Compound  Symmetry  Functional  Remark  Result
B2Co2LaNi6Y  P6/mmm, #191  DFT-PBEsol  -  density ρ 8.13 g cm⁻³; density of states at the Fermi energy 0.80 per eV per atom
LiPd6Zr  P4/mmm, #123  DFT-r2SCAN  -  density ρ 10.00 g cm⁻³; E_compound − E_competing phases 7 meV/atom; atomisation energy per atom 4.54 eV atom⁻¹; density of states at the Fermi energy 0.75 per eV per atom
LiFeTi2O6  R3  r2SCAN+U  -  density ρ 4.20 g cm⁻³; E_compound − E_competing phases 27 meV/atom
CoN5Ti2W  Cm, #8  DFT-r2SCAN  -  density ρ 7.14 g cm⁻³; atomisation energy per atom 6.07 eV atom⁻¹
O7Sc2Ti2  C2/m, #12  DFT-r2SCAN  -  density ρ 3.43 g cm⁻³; atomisation energy per atom 6.95 eV atom⁻¹
Bi2Se6Te  P21, #4  r2SCAN+rVV10  -  density ρ 6.27 g cm⁻³; E_compound − E_competing phases 20 meV/atom; atomisation energy per atom 2.87 eV atom⁻¹
B2Fe4Nb  Cmmm, #65  DFT-r2SCAN  -  density ρ 7.59 g cm⁻³
Hf12.9Sc9.3Zr8.2Al5.4O64.2 glass  -  r2SCAN+rVV10  a learned potential made the glass  density ρ 6.43 g cm⁻³
Ga3Pm2Ru  P63/mmc, #194  DFT-r2SCAN  -  density ρ 8.53 g cm⁻³; E_compound − E_competing phases 13 meV/atom; density of states at the Fermi energy 0.29 per eV per atom
HgMo3Se6  P-6m2  r2SCAN+rVV10  -  density ρ 7.48 g cm⁻³; E_compound − E_competing phases 7 meV/atom; atomisation energy per atom 4.17 eV atom⁻¹
gallium-selenium glass (15 at.% Ga and 85 at.% Se)  -  a learned potential  -  density ρ 4.245 g cm⁻³; atomic number density ρ0 32.950 atoms/nm³; average CN 2.381
C3Ta7  P63, #173  DFT-r2SCAN  -  density ρ 15.05 g cm⁻³; E_compound − E_competing phases 96 meV/atom; atomisation energy per atom 8.39 eV atom⁻¹; density of states at the Fermi energy 0.31 per eV per atom
BiCaO6SrTa  P21, #4  DFT-r2SCAN  -  density ρ 7.27 g cm⁻³; E_compound − E_competing phases 29 meV/atom; atomisation energy per atom 5.91 eV atom⁻¹
Ge3La2Pt  P6/mmm, #191  DFT-r2SCAN  -  density ρ 8.25 g cm⁻³; E_compound − E_competing phases -28 meV/atom; atomisation energy per atom 5.25 eV atom⁻¹; density of states at the Fermi energy 0.41 per eV per atom
Br6CuTl3  P21/c, #14  r2SCAN+U+rVV10  -  density ρ 6.54 g cm⁻³; E_compound − E_competing phases 15 meV/atom
amorphous Si79Mg15Al6 oxide  -  r2SCAN+rVV10  a learned potential made the glass  density ρ 2.408 g cm⁻³; E 74.106 GPa; mean cationic coordination number ⟨CN⟩ 4.094; mean bond length 1.699 Å; ΔEf -2.966 eV atom⁻¹